Simulation summary

Compound, Space group, Method, Mean free path of electrons at 300 K in r2SCAN [nm]
K5H2, R-3m, "phonons alone in r²SCAN, at 300 K", 49.7
antifluorite diiridium phosphide, -, "phonons alone in r²SCAN, at 300 K", 24.4
LuCuZnIn, F-43m, "phonons alone in r²SCAN, at 300 K", 13.2
ScHfC2, R-3m, "phonons alone in r²SCAN, at 300 K", 10.1
MgTiRh2, Fm-3m, "phonons alone in r²SCAN, at 300 K", 36.7
ScTi2N3, P-3m1, "phonons alone in r²SCAN, at 300 K", 4.8
Mg6CdIn, P-6m2, "phonons alone in r²SCAN, at 300 K", 16.6
TaBeB, P-6m2, "phonons alone in r²SCAN, at 300 K", 60.7
Zr3TiSb2, P-4m2, "phonons alone in r²SCAN, at 300 K", 6.9
MgB, P63/mmc, "phonons alone in r²SCAN, at 300 K", 27.9
Ba2NiRhN2, Pmmm, "phonons alone in r²SCAN, at 300 K", 18.8
LiLaAu2P2, P-3m1, "phonons alone in r²SCAN, at 300 K", 19.0
Nb2BS, P63/mmc, "phonons alone in r²SCAN, at 300 K", 7.3
SrCaPd2H4, P4mm, "phonons alone in r²SCAN, at 300 K", 26.2
CrB-type CaSi, Cmcm, "phonons alone in r²SCAN, at 300 K", 9.4
Ti6IrSb, Pm-3, "phonons alone in r²SCAN, at 300 K", 1.0